First-principles data

crystal  symmetry  functional  result
GdSiO  R-3m  PBEsol  magnetic moment per atom 2.33 Bohr magnetons per atom
TeY2  C2/m  r²SCAN+rVV10  resistivity–mean free path product along the worst axis 77.0 ×10⁻¹⁶ Ω m²